Simulation summary

Task: estimate the RPBE result for a FeMnB(131) slab [Fmmm] (remark: on (131), next to Fe and Mn).
Answer: DFT-RPBE N$_{2}$ dissociation barrier starting from the gas-phase molecule 0.52 eV, RPBE energy barrier for N$_{2}$ dissociation from the molecularly adsorbed state 1.21 eV and DFT-RPBE energy of side-by-side N$_{2}$ dissociation products -0.78 eV